Simulation summary

Crystal; Symmetry; System; Theory; Remark; Result
Mo₆NbTa₂W₃(001) surface; Immm; 20.1-Å-thick slab; DFT-r2SCAN; -; density of states within about 0.2 eV of the Fermi energy 0.555 states/eV per atom
Cu₂MgSiTe₄; I4̄2m; -; r²SCAN + spin-orbit coupling; The undoped crystal's own electrons and holes change the coefficient by 10 μV/K or more up to 10¹⁸ per cm³ at 900 K, and the second set's often at heavier doping and lower temperature too. Those values hang on the gap, and on giving electrons and holes the same relaxation time. r2SCAN usually makes a gap too narrow. HSE06 gives these bands a gap of 1.37 eV; "intrinsic σ/τ at 600 K 0.00098 ×10¹⁸ per Ω m s; intrinsic σ/τ at 900 K 0.033 ×10¹⁸ per Ω m s"
F₂OTe; P2₁; excess electron self-trapped as a small polaron; r²SCAN+rVV10; -; "energy gain upon self-trapping 1.35 eV; energy level below the conduction band minimum 3.50 eV; lattice distortion energy 2.15 eV; activation energy for hopping 0.74 eV"
C₁₀H₁₀F₆IN₂P; C2/m; biaxial ε_∥ = -1%, (100) plane; HSE06+D3(BJ); doubtful; electron band mass 2.24 m_e
Cd₄Se₃Te; R3m; cadmium vacancy (VCd), 3a site (0, 0, 0), most favorable growth conditions for the defect; r²SCAN+rVV10 with HSE06 band edges; further charges may be stable; energy of defect formation with the Fermi level at the gap centre 1.22 eV
Cu3PS4; Pmn21; -; r²SCAN shifted to the HSE06 gap; -; "calculated onset energy in excess of the band gap E_g 0.17 eV; E_onset (direct absorption, α = 10/μm) 2.82 eV; direct absorption coefficient at 589 nm 0.00 per μm; ideal PCE at 0.5 μm absorber thickness (direct transitions only) 13.2 %"
ZnAl2Te4; I-4; electrons; r²SCAN + spin-orbit coupling; -; "max. power factor/τ (Seebeck magnitude ≥ 100 μV/K, T = 300 K) 8.8 ×10¹⁰ W/(m K² s); max. power factor/τ (Seebeck magnitude ≥ 100 μV/K, T = 600 K) 37 ×10¹⁰ W/(m K² s)"
CO₅Y₂; Cmcm; ion: Cu, by: interstitial, directions: 1; r²SCAN (on a learned potential's structures, which DFT didn't relax again where its forces were small, with any size correction from that potential's own relaxations); -; copper interstitial migration energy along the most favorable pathway 1.02 eV
Hf4C3N; R-3m; -; DFT-r2SCAN; -; "modulus of rigidity (G) 201 GPa; Young modulus 476 GPa"
CdNa₆O₄; P4₂/nmc; -; DFT-r2SCAN; -; electron band mass 0.36 m_e
Cl as an interstitial at the interface of TiGe2(010) on Ge(001); -; 1.24×10¹⁴ per cm²; DFT-HSE06; "another sort of site lies lower; an idealized interface; the same calculation in r2SCAN failed its lab check"; Δφ_Bn, doped minus clean interface -0.05 eV
AlBa₂Pd; R3m; -; r²SCAN+rVV10; -; "width of the energy range where the principal components of Re ε differ in sign 0.00 eV; ⟨ε_2^inter⟩ (800–2500 nm) 28"
IrRh₆Zn; C2/m; -; DFT-r2SCAN; -; D(E_F) 0.99 per eV per atom
Li₄Mo₅O₁₇; P1̄; -; r²SCAN + spin-orbit coupling; -; "valence-band spin splitting 0.00 meV; VB spin-splitting coefficient α 0.00 eV Å; CB spin splitting 0.00 meV; linear spin-splitting coefficient of the conduction band 0.00 eV Å"
Fe2Ni9Pb; P4/mmm; -; DFT-HSE06; doubtful: it includes the strain energy of another functional's geometry; E_form -0.11 eV atom⁻¹
Sc₃Sn; P6₃/mmc; -; DFT-r2SCAN; -; E_form -0.51 eV atom⁻¹
GaNi₂SbZr₂; I4̄2d; -; GW (G0W0@r²SCAN); -; "quasi-particle pole strength at the valence band top 0.76; quasiparticle weight at the conduction band minimum 0.72"
BaMoO₄ (101) with a SrPd₅ (101̄0) overlayer, fit 2; -; -; r²SCAN+rVV10; -; "shortest nearest-neighbor distance across the interface 2.20 angstrom; interface dipole Δ 1.32 eV"
Nb4Ta3Mo2; P-3m1; at 6 GPa; DFT-PBEsol; -; volume per atom 16.5 A^3/atom
Co₇Cu; Fm3̄m; -; DFT-PBEsol; -; lattice parameter along the a axis 6.955 angstrom
Al₂₀Fe₇Ga₄; Pm3̄; -; DFT-PBEsol; -; magnetic moment per atom 0.00 μ_B/atom
Ba2Ta2S7; C2/m; -; r²SCAN+rVV10; -; "number of electrons in occupied 5p states per Ba atom 6.0; occupied Ba 5p band centre relative to the VBM -12.13 eV; number of electrons in occupied 5d states per Ta atom 3.6; number of electrons in occupied 3p states per S atom 4.8; occupied S 3p band centre relative to the VBM -1.80 eV"
C₂₀H₁₂Br₂N₂; P1̄; -; r²SCAN+rVV10; -; "energy above the convex hull 293 meV/atom; cohesive energy (E_coh) 5.35 eV atom⁻¹; theoretical density 1.84 g/cm3"
Bi₃GeRh₄Sr₂; P4̄m2; -; DFT-r2SCAN; -; "Sr 4d projected DOS at the Fermi level (states/eV per Sr atom) 0.43; Rh 4d projected DOS at the Fermi level (states/eV per Rh atom) 0.69; Ge 4s projected DOS at the Fermi level (states/eV per Ge atom) 0.039; Ge 4p projected DOS at the Fermi level (states/eV per Ge atom) 0.47; Bi 6s projected DOS at the Fermi level (states/eV per Bi atom) 0.033; Bi 6p projected DOS at the Fermi level (states/eV per Bi atom) 0.42"
B₃InN₄; Cm; -; DFT-PBEsol; -; bulk modulus 221 GPa
Ba₂NbOS₃; Immm; -; DFT-r2SCAN; -; "average Ba Bader charge 1.48 e; average Nb Bader charge 2.14 e; average O Bader charge -1.23 e; average S Bader charge -1.29 e"
Bi₃La₈SnTe₄; R3̄m; -; r²SCAN+rVV10; -; "spectral reflectance R(λ) at 450 nm 33 %; spectral reflectance R(λ) at 550 nm 34 %; spectral reflectance R(λ) at 633 nm 33 %; spectral reflectance R(λ) at 650 nm 33 %"
Rb4Nd3SmSe8; R-3m; -; r²SCAN+rVV10; -; "closest Sm–Se contact distance 2.95 angstrom; closest Nd–Se contact distance 2.97 angstrom; closest Rb–Se contact distance 3.42 angstrom"
I₃InLiTl; P2₁/m; -; r²SCAN+rVV10; -; "electric field gradient (EFG) V_zz at lithium nuclei 0.023 ×10²¹ V/m²; asymmetry parameter of the electric field gradient at Li 0.14; modulus of the lithium nuclear quadrupole coupling e²Qq/h 0.022 MHz; highest zero-field quadrupole resonance frequency of the Li nuclei 0.011 MHz; electric field gradient (EFG) V_zz at thallium nuclei 6.77 ×10²¹ V/m²; asymmetry parameter of the electric field gradient at Tl 0.15"
MgNpS₄Tl₂; P2/m; -; r²SCAN+rVV10; -; "energy above the convex hull 31 meV/atom; cohesive energy (E_coh) 4.25 eV atom⁻¹; theoretical density 6.76 g/cm3; ΔE_f with SOC -1.240 eV atom⁻¹"
CaF₆Li₂Ni; R3; -; DFT-HSE06; -; calculated E_g 6.60 eV
TiVGe; P4/nmm; -; DFT-r2SCAN; -; "density of states within about 0.2 eV of the Fermi energy 0.527 states/eV per atom; orientationally averaged unscreened plasma frequency 3.845 eV; basal-plane Drude plasma energy ħω_p 4.248 eV; ω_p ∥ c 2.874 eV; product of resistivity and electron mean free path, averaged over directions 13.56 10⁻¹⁶ Ω m²; ρλ figure of merit for basal-plane transport 11.75 10⁻¹⁶ Ω m²"